First-principles data

AgGaS2(101)/ZnSiAs2(101) heterostructure by r2SCAN+rVV10 with HSE06 band edges (remark: this method missed its lab check) → ΔEv (film relative to the substrate) -1.48 eV, ΔEc (film relative to the substrate) -0.90 eV
Sr2NI(10-14)/BaSi2O5(100) heterostructure by r2SCAN+rVV10 with HSE06 band edges → ΔEv (film relative to the substrate) 3.67 eV, ΔEc (film relative to the substrate) -0.216 eV
RbLuS2(10-14)/BaAgP(0001) heterostructure, lattice match 2 by r2SCAN+rVV10 with HSE06 band edges → ΔEv (film relative to the substrate) -3.03 eV, ΔEc (film relative to the substrate) -0.528 eV
YF3(010)/ZrSe3(001) heterostructure by r2SCAN+rVV10 with HSE06 band edges → ΔEv (film relative to the substrate) -5.17 eV, ΔEc (film relative to the substrate) 4.20 eV
Cu2ZnSiS4(010)/6H SiC(10-10) heterostructure by r2SCAN+rVV10 with HSE06 band edges → ΔEv (film relative to the substrate) 0.68 eV, ΔEc (film relative to the substrate) 0.46 eV
AlP(110)/MgSiN2(010) heterostructure by r2SCAN+rVV10 with HSE06 band edges → ΔEv (film relative to the substrate) 1.23 eV, ΔEc (film relative to the substrate) -2.10 eV
TaVO5(100)/LiCl(100) heterostructure by r2SCAN+rVV10 with HSE06 band edges → ΔEv (film relative to the substrate) -2.02 eV, ΔEc (film relative to the substrate) -6.41 eV
R-3m Bi2Te3(0001) on R-3m KPrO2(10-14), fit 2 by r2SCAN+rVV10 with HSE06 band edges (remark: 4f levels left out) → ΔEv (film relative to the substrate) 0.531 eV, ΔEc (film relative to the substrate) -4.23 eV
MgO(100)/AlInP2(100) [zincblende (110)] heterostructure by r2SCAN+rVV10 with HSE06 band edges → ΔEv (film relative to the substrate) -2.84 eV, ΔEc (film relative to the substrate) 1.67 eV
ε-GaSe(0001)/CsS(010) heterostructure by r2SCAN+rVV10 with HSE06 band edges → ΔEv (film relative to the substrate) -0.75 eV, ΔEc (film relative to the substrate) -1.67 eV
Fm-3m SnTe(100) on Ibam Ba2ZnSb2(010) by r2SCAN+rVV10 with HSE06 band edges → ΔEv (film relative to the substrate) 0.364 eV, ΔEc (film relative to the substrate) 0.00396 eV
RbH(100)/MgO(100) heterostructure by r2SCAN+rVV10 with HSE06 band edges → ΔEv (film relative to the substrate) 0.78 eV, ΔEc (film relative to the substrate) -2.01 eV